{"compound": "GeBi2Te4/In2Se3-tet vdW heterojunction", "method": "r2SCAN+rVV10", "binding energy between the layers [meV/Å²]": 13.00, "interlayer distance [Å]": 3.593, "interfacial dipole shift [eV]": 0.00}
{"compound": "SnS on BiTeI", "method": "r2SCAN+rVV10", "remark": "unreliable, as it has next to no gap", "binding energy between the layers [meV/Å²]": 14.00, "interlayer distance [Å]": 3.514}
{"compound": "PtTeSe/MoSSe vdW heterojunction", "method": "r2SCAN+rVV10", "binding energy between the layers [meV/Å²]": 16.3, "interlayer distance [Å]": 3.46, "interfacial dipole shift [eV]": 0.124}
{"compound": "SrFI/MoxW1−xS2 (x = 0.5) vdW heterojunction", "method": "r2SCAN+rVV10", "binding energy between the layers [meV/Å²]": 12.2, "interlayer distance [Å]": 3.61, "interfacial dipole shift [eV]": -0.0858}
{"compound": "WTeS/MoxW1−xTe2 (x = 0.5) vdW heterojunction", "method": "r2SCAN+rVV10", "binding energy between the layers [meV/Å²]": 17.8, "interlayer distance [Å]": 3.60, "interfacial dipole shift [eV]": 0.133}
{"compound": "SrFI on BiOBr", "method": "r2SCAN+rVV10", "binding energy between the layers [meV/Å²]": 9.44, "interlayer distance [Å]": 3.68, "interfacial dipole shift [eV]": -0.00578}
{"compound": "SnSe2/WSe2 vdW heterojunction", "method": "r2SCAN+rVV10", "binding energy between the layers [meV/Å²]": 14.98, "interlayer distance [Å]": 3.557, "interfacial dipole shift [eV]": 0.047}
{"compound": "Bi2Te3/Sb2Te2Se vdW heterojunction", "method": "r2SCAN+rVV10", "remark": "unreliable, as it has next to no gap", "binding energy between the layers [meV/Å²]": 14.89, "interlayer distance [Å]": 3.561}
{"compound": "MoxW1−xS2 (x = 0.5)/WS2 vdW heterojunction", "method": "r2SCAN+rVV10", "binding energy between the layers [meV/Å²]": 17.94, "interlayer distance [Å]": 3.405, "interfacial dipole shift [eV]": -0.008}
{"compound": "ZrSSe on PdSe2", "method": "r2SCAN+rVV10", "binding energy between the layers [meV/Å²]": 14.41, "interlayer distance [Å]": 3.281, "interfacial dipole shift [eV]": 0.126}
{"compound": "SiH/BiITe vdW heterojunction", "method": "r2SCAN+rVV10", "binding energy between the layers [meV/Å²]": 7.68, "interlayer distance [Å]": 2.87, "interfacial dipole shift [eV]": -0.0257}
{"compound": "HfSSe on arsenene", "method": "r2SCAN+rVV10", "binding energy between the layers [meV/Å²]": 13.04, "interlayer distance [Å]": 3.542, "interfacial dipole shift [eV]": 0.081}
{"compound": "YOBr/MoSi2N4 vdW heterojunction", "method": "r2SCAN+rVV10", "binding energy between the layers [meV/Å²]": 15.0, "interlayer distance [Å]": 3.38, "interfacial dipole shift [eV]": 0.0149}
{"compound": "HfSSe/ZrSSe vdW heterojunction", "method": "r2SCAN+rVV10", "binding energy between the layers [meV/Å²]": 13.90, "interlayer distance [Å]": 3.425, "interfacial dipole shift [eV]": -0.025}
{"compound": "MoxW1−xSe2 (x = 0.25)/PtSTe vdW heterojunction", "method": "r2SCAN+rVV10", "binding energy between the layers [meV/Å²]": 15.96, "interlayer distance [Å]": 3.694, "interfacial dipole shift [eV]": 0.064}
{"compound": "HfSe2/MoTe2 vdW heterojunction", "method": "r2SCAN+rVV10", "binding energy between the layers [meV/Å²]": 15.7, "interlayer distance [Å]": 3.65, "interfacial dipole shift [eV]": 0.124}